DFT results

Formula  Symmetry  Functional  Result
WMoS3Se  P3m1  LDA  unit cell volume 105.3 Å³; number of formula units Z 1; volume per atom 17.54 Å³
CoBi2O6  P-31m  SevenNet-l3i5 (machine-learned potential)  unit cell volume (Z = 1) 120.4 Å³
NbRh  P2/m  r2SCAN  unit cell volume (Z = 3) 94.05 Å³; volume per atom 15.68 Å³
LaBi2O4I  P4/mmm  r2SCAN  unit cell volume 157.4 Å³; number of atoms in the cell 8; volume per atom 19.67 Å³
AlSc2GaN4  P2/m  r2SCAN  unit cell volume 81.19 Å³; number of formula units Z 1; volume per atom 10.15 Å³
B11 ZrAg  P4/nmm  r2SCAN  unit cell volume (Z = 2) 80.02 Å³
LiScNiSi  F-43m  r2SCAN  unit cell volume 209.4 Å³; number of formula units Z 4
Cs2RbInF4  P2/m  PET-MAD-S 1.6+D3(BJ) (machine-learned potential)  unit cell volume (8 atoms) 190.7 Å³
Sr2UCoO6  Fm-3m  HSE06  unit cell volume 549.3 Å³; number of atoms in the cell 40; volume per atom 13.73 Å³
La3Ga4  Immm  r2SCAN  unit cell volume (14 atoms) 368.6 Å³; volume per atom 26.33 Å³
ScHf2Co  Pnma  r2SCAN  unit cell volume 313.1 Å³; number of formula units Z 4; volume per atom 19.57 Å³
Al3Ga3N5P  P1  r2SCAN  unit cell volume 146.5 Å³; number of formula units Z 1
PtCu4  I4/m  PET-OMat-S (machine-learned potential)  unit cell volume 126.8 Å³; number of atoms in the cell 10; volume per atom 12.68 Å³
Ta3Zr2NbN3  Cm  PBEsol  unit cell volume (18 atoms) 248.9 Å³; volume per atom 13.83 Å³
BZO  R-3  LDA  unit cell volume (hexagonal axes, Z = 6) 470.0 Å³
Ba2Sb2O5  P2_1/c  PBEsol  unit cell volume (18 atoms) 312.5 Å³
KInS2  I-42d  PBE  unit cell volume (Z = 4) 484.6 Å³
C3H4BN2Cl3  P-1  r2SCAN+rVV10  unit cell volume 339.0 Å³; number of formula units Z 2
Sc3SiTeSe  Imm2  r2SCAN  unit cell volume (12 atoms) 266.7 Å³
PdSn2  Fm-3m  HSE06  unit cell volume 270.1 Å³; number of formula units Z 4
Lu4Fe3O12  C2  r2SCAN+U  unit cell volume 436.2 Å³; number of formula units Z 2
CaCu5  F-43m  PBEsol  unit cell volume (24 atoms) 333.6 Å³; volume per atom 13.90 Å³
Mg3Pd2Zn  Cmmm  PET-OMAD-S (machine-learned potential)  unit cell volume 191.8 Å³; number of formula units Z 2
C15H6BrNO3  P-1  r2SCAN+rVV10  unit cell volume 582.9 Å³; number of atoms in the cell 52